Simulation summary

Task: estimate the DFT (r2SCAN) result for tetragonal LiAlTiO₄ [P4₁22].
Answer: modulus of elasticity in shear 85 GPa and tensile modulus 218 GPa

Task: estimate the r2SCAN+rVV10 result for triclinic ZnF₆ [P-1].
Answer: modulus of elasticity in shear 10.4 GPa, tensile modulus 27.5 GPa, Poisson's ratio 0.32, density ρ 3.40 g/cm^3, hydrostatic bulk modulus 19.6 GPa and A^U 5.6

Q: What does DFT (r2SCAN) give for tetragonal Ti₃Ag [P4/nmm]?
A: The modulus of elasticity in shear is 39 GPa and the tensile modulus is 106 GPa.

Q: What does r2SCAN+U give for rhombohedral MnTi₃V₂(PO₄)₆ [R3]?
A: The modulus of elasticity in shear is 60.9 GPa, the tensile modulus is 158 GPa, the Poisson's ratio is 0.30, the density ρ is 3.26 g/cm^3, the hydrostatic bulk modulus is 127 GPa and the A^U is 0.06.

Task: estimate the DFT (r2SCAN) result for monoclinic Ca₄Mg₃Cu₂ [C2/m].
Answer: modulus of elasticity in shear 14.9 GPa, tensile modulus 38.1 GPa, Poisson's ratio 0.28, density ρ 2.37 g/cm^3, hydrostatic bulk modulus 28.6 GPa and A^U 1.2

Q: What does DFT (r2SCAN) give for hexagonal Y₃NiIn₃Ga₂ [P-62m]?
A: The modulus of elasticity in shear is 59.4 GPa, the tensile modulus is 144 GPa, the Poisson's ratio is 0.21, the density ρ is 6.94 g/cm^3, the hydrostatic bulk modulus is 83.3 GPa and the A^U is 0.24.

Q: What does DFT (r2SCAN) give for tetragonal LaAl₁₂ [I4/mmm]?
A: The modulus of elasticity in shear is 35.4 GPa, the tensile modulus is 93.1 GPa, the Poisson's ratio is 0.31, the density ρ is 3.33 g/cm^3, the hydrostatic bulk modulus is 83.1 GPa and the A^U is 0.38.

Q: What does DFT (r2SCAN) give for tetragonal Ca₅Si₃F [I4/mcm]?
A: The modulus of elasticity in shear is 36.3 GPa, the tensile modulus is 87.4 GPa, the Poisson's ratio is 0.20, the density ρ is 2.36 g/cm^3, the hydrostatic bulk modulus is 49.2 GPa and the A^U is 0.11.